Simulation summary

When Ag2MnSiSe4 (Pc) is calculated with HSE06, the total magnetic moment per formula unit is 0.00 μB. We ran r2SCAN+rVV10 on NaAcSb2 (P21/m, no. 11) and found that its net magnetic moment per f.u. is 0.00 Bohr magnetons. When FeCo4Ni2Pd (Pm, no. 6) is calculated with LDA (remark: another spin order may be lower), the magnetic moment per formula unit is 10.85 μB. We ran r2SCAN+rVV10 on Th3NbC4 (Pm-3m, no. 221) and found that its magnetic moment is 0.00 μB/formula unit. When HfTi2VN4 (Cm, no. 8) is calculated with HSE06, the magnetic moment per formula unit is 0.00 μB. We ran r2SCAN on Cs3Bi7Se12 (Cm, no. 8) and found that its total spin moment is 0.00 μB/formula unit. We ran r2SCAN on MgTi3Pt4 (Pmma, no. 51) and found that its magnetic moment is 0.00 μB/formula unit. We ran r2SCAN+rVV10 on CoSCl (Pmmn, no. 59) and found that its net moment per formula unit is 0.00 μB. We ran HSE06 on Mg6GeO8 (Fm-3m, no. 225) and found that its net magnetic moment is 0.00 μB/formula unit. We ran r2SCAN on TiVS3 (R-3, no. 148) and found that its total spin moment per formula unit is 0.00 μB. When AcCuO2 (R-3m, no. 166) is calculated with r2SCAN+U, the net magnetic moment is 0.00 μB per formula unit. When TaNi4Ir4Si (P-4m2) is calculated with r2SCAN, the total magnetic moment is 0.00 μB per formula unit. We ran LAK on filled skutterudite EuRu4Sb12 and found that its total magnetic moment is 5.98 μB per formula unit. We ran r2SCAN on Mn6Sn2B (P-62m, no. 189) and found that its total spin moment is 19.73 μB/formula unit. When BaLa2ScO5 (Immm, no. 71) is calculated with r2SCAN, the total magnetic moment is 0.84 μB per formula unit. When Cs3NaPu2Cl9 (P-3m1, no. 164) is calculated with r2SCAN+U, the net magnetic moment is 0.00 μB per formula unit.